## KNa$_{2}$AcI$_{6}$ [R3]
r2SCAN+rVV10 results
atomization energy per atom: 3.19 eV atom⁻¹
calculated density: 4.14 g/cc
formation enthalpy with spin-orbit coupling: -1.597 eV atom⁻¹

## RaYb$_{2}$F$_{8}$ [C2/m]
DFT (r2SCAN) results
atomization energy per atom: 5.31 eV atom⁻¹
calculated density: 7.79 g/cc
formation enthalpy with spin-orbit coupling: -4.186 eV atom⁻¹

## Sr$_{5}$Ca$_{7}$ [Pmm2]
DFT (r2SCAN) results
atomization energy per atom: 1.94 eV atom⁻¹
calculated density: 2.05 g/cc